* CaCuScTe3 (Cmcm): r2SCAN+rVV10 shifted to the HSE06 gap a-axis refractive index at 589 nm 3.81, real part of the refractive index for E ∥ b at 589 nm 3.80, refractive index for 589 nm light polarised parallel to the c-axis 4.42
* CsAgPuS3 (No. 63): r2SCAN+rVV10 shifted to the HSE06 gap a-axis refractive index at 589 nm 3.40, real part of the refractive index for E ∥ b at 589 nm 2.39, refractive index for 589 nm light polarised parallel to the c-axis 4.33
* strontium hexaferrite (SrFe12O19): r2SCAN+U shifted to the HSE06 gap n_o(589 nm) 2.44, refractive index for 589 nm light polarised parallel to the c-axis 2.35
* Rb5SmO4 (No. 59): r2SCAN+rVV10 shifted to the HSE06 gap a-axis refractive index at 589 nm 1.76, real part of the refractive index for E ∥ b at 589 nm 1.76, refractive index for 589 nm light polarised parallel to the c-axis 1.73
* KCaAsO4·8H2O (Amm2): r2SCAN+rVV10 shifted to the HSE06 gap a-axis refractive index at 589 nm 1.53, real part of the refractive index for E ∥ b at 589 nm 1.52, refractive index for 589 nm light polarised parallel to the c-axis 1.51
* Na4Y3BiS8 (No. 166): r2SCAN shifted to the HSE06 gap n_o(589 nm) 2.54, refractive index for 589 nm light polarised parallel to the c-axis 2.36
* C8H12O6P2 (P21/c): r2SCAN+rVV10 shifted to the HSE06 gap refractive index n for 589 nm light polarised at 48° to the c axis 1.64, real part of the refractive index for E ∥ b at 589 nm 1.67, 589 nm refractive index along an indicatrix axis inclined at 18° to a 1.81
* NiTa2O6 (P42/mnm): r2SCAN+U shifted to the HSE06 gap n_o(589 nm) 2.22, refractive index for 589 nm light polarised parallel to the c-axis 2.31
* Ba2TiO3(TeO3) (No. 146): r2SCAN shifted to the HSE06 gap n_o(589 nm) 2.29, refractive index for 589 nm light polarised parallel to the c-axis 2.15
* Pr2ZnPdO6 (No. 14): r2SCAN shifted to the HSE06 gap refractive index n for 589 nm light polarised at 59° to the c axis 2.58, 589 nm refractive index along an indicatrix axis inclined at 23° to a 2.62, real part of the refractive index for E ∥ b at 589 nm 2.63
* BiCuPtS3 (No. 19): r2SCAN shifted to the HSE06 gap with spin–orbit coupling a-axis refractive index at 589 nm 4.39, real part of the refractive index for E ∥ b at 589 nm 4.07, refractive index for 589 nm light polarised parallel to the c-axis 4.40
* GaPCl (No. 166): r2SCAN+rVV10 shifted to the HSE06 gap n_o(589 nm) 2.55, refractive index for 589 nm light polarised parallel to the c-axis 2.50